With r²SCAN, we obtain for anatase titania a magnetic moment of 0.00 μB per formula unit.